{"formula": "Ba2Mn2SnAs4", "sg": "P-4m2", "xc": "r2SCAN", "unit cell volume (Z = 1) [Å³]": 236.1}
{"formula": "BaPdAl", "sg": "P4/nmm", "xc": "PBEsol", "unit cell volume [Å³]": 159.4, "number of atoms in the cell": 6}
{"formula": "NaLiMgTe₂", "sg": "I4̄m2", "xc": "PBEsol", "unit cell volume [Å³]": 281.4, "number of atoms in the cell": 10}
{"formula": "Zr3TaC4", "sg": "Pm-3m", "xc": "r2SCAN", "unit cell volume (Z = 1) [Å³]": 99.92, "volume per atom [Å³]": 12.49}